Calculated properties

Formula & Symmetry & Functional & Total magnetic moment per atom [μB/atom] \\
\hline
Co2Ni & P-3m1 & PBEsol+SOC & 1.29 \\